{"formula": "monoclinic AlInV2O8", "sg": "C2/m", "xc": "PBEsol", "average electronic part of the relative permittivity": 4.178, "directionally averaged linear coefficient of thermal expansion (CTE) at room temperature [ppm/K]": 5.153, "mean Gruneisen parameter ⟨γ⟩ (300 K)": 0.576, "C_p at room temperature [J/(mol K)]": 214.6, "S at 298.15 K [J/(mol K)]": 203.2, "long-wavelength index of refraction (isotropic average)": 2.044}
{"formula": "monoclinic PdNTe", "sg": "P2_1/c", "xc": "r2SCAN+rVV10", "energy above the ground-state hull [meV atom⁻¹]": 97, "cohesive energy (E_coh) [eV/atom]": 4.08, "total DOS at the Fermi energy [per eV per atom]": 0.24, "unrenormalised electronic heat capacity coefficient [mJ/(mol K²)]": 1.68, "D_calc [g cm⁻³]": 6.17, "heat of formation with spin-orbit effects included [eV/atom]": -0.162}